Simulation summary

Within PBEsol, TiHf2N3 [Immm] is found to have a cell volume V of 129.0 Å³ and a number of atoms in the cell of 12.
Within PBE, B2 ruthenium monoaluminide is found to have a cell volume V of 27.10 Å³, a number of formula units Z of 1 and a volume per atom of 13.55 Å³.
Pt2RuSc3 [P4/mmm] was studied in WC, where its cell volume V (6 atoms) equals 100.8 Å³.
Within PBE0, Sr3VPO8 [R3m] is found to have a cell volume V (hexagonal axes) of 526.1 Å³ and a number of formula units Z of 3.
LiZn2GaAl [F222] was studied in MACE-MPA-0 (machine-learned potential), where its cell volume V (Z = 4) equals 359.8 Å³ and its volume per atom equals 17.99 Å³.
Within r2SCAN, Bi2GaIn [P3m1] is found to have a cell volume V of 141.2 Å³ and a number of formula units Z of 1.
Within r2SCAN+U, PuSrCs2O4 [P2/m] is found to have a cell volume V (8 atoms) of 160.4 Å³.
Within PET-MAD-S 1.6+D3(BJ) (machine-learned potential), ScB4As5 [I-4] is found to have a cell volume V of 317.6 Å³ and a number of atoms in the cell of 20.
Within PET-OMAD-S (machine-learned potential), tetragonal lanthanum oxide fluoride is found to have a cell volume V (Z = 2) of 99.69 Å³.
Within PBE, Ru2MoTi [P4/mmm] is found to have a cell volume V of 58.86 Å³ and a number of formula units Z of 1.
filled skutterudite Fe4LaSb12 was studied in PBE+U, where its cell volume V (Z = 2) equals 851.4 Å³.
PdBa2Se [R-3m] was studied in rMS-RPBEl, where its cell volume V (hexagonal axes) equals 442.4 Å³ and its number of atoms in the cell equals 12.
Within r2SCAN+rVV10, CrGeTeO8 [C2221] is found to have a cell volume V of 683.3 Å³ and a number of formula units Z of 4.
GeSi5C5Sn [P3] was studied in PBE, where its cell volume V (12 atoms) equals 153.9 Å³.
CsPbF3 [R3c] was studied in r2SCAN, where its cell volume V (hexagonal axes, Z = 6) equals 662.7 Å³.
InGa2Al2N5 [R3m] was studied in r2SCAN, where its cell volume V (hexagonal axes, 30 atoms) equals 353.7 Å³.
SnRuCa [P4/nmm] was studied in LAK, where its cell volume V (6 atoms) equals 148.5 Å³ and its volume per atom equals 24.75 Å³.
Within r2SCAN+rVV10, SiNF [R3m] is found to have a cell volume V (hexagonal axes, Z = 3) of 101.8 Å³.
Within PET-OMat-S (machine-learned potential), Hf3Si4Ge7 [Cm] is found to have a cell volume V of 541.5 Å³, a number of atoms in the cell of 28 and a volume per atom of 19.34 Å³.
AlLaF6 [R-3] was studied in PBEsol (remark: doubtful), where its cell volume V (hexagonal axes) equals 415.1 Å³, its number of atoms in the cell equals 24 and its volume per atom equals 17.30 Å³.
L10 PdCu [P4/mmm] was studied in MEAM (force field), where its cell volume V equals 25.41 Å³ and its number of atoms in the cell equals 2.
Within r2SCAN, Y2CuGe [Amm2] is found to have a cell volume V of 180.6 Å³, a number of formula units Z of 2 and a volume per atom of 22.58 Å³.
CdCaSr4O6 [C2/m] was studied in HSE06, where its cell volume V equals 378.4 Å³ and its number of atoms in the cell equals 24.
Au2PtIn3 [P4/mmm] was studied in OFR2, where its cell volume V equals 114.4 Å³ and its number of formula units Z equals 1.